Computed values

compound & symmetry & method & isochoric heat capacity (50 K) [J/(mol K)] & isochoric heat capacity (100 K) [J/(mol K)] & isochoric heat capacity (200 K) [J/(mol K)] & isochoric heat capacity (298 K) [J/(mol K)] & isochoric heat capacity (600 K) [J/(mol K)] & isochoric heat capacity (1000 K) [J/(mol K)] \\
\hline
C4H16B2N2 & P-1 & r2SCAN+rVV10 & 38 & 72 & 130 & 182 & 326 & 434 \\
Ba₂RuH₆ & Fm3̄m & r2SCAN meta-GGA & 38.7 & 62.1 & 87.3 & 113.4 & 169.2 & 198.9 \\
NaGdO₂ & I4₁/amd & r2SCAN meta-GGA & 16.0 & 40.8 & 72.8 & 85.2 & 95.6 & 98.4 \\
Ba4Mn3TiO12 & R-3m & r2SCAN+U & 66 & 166 & 316 & 394 & 468 & 486 \\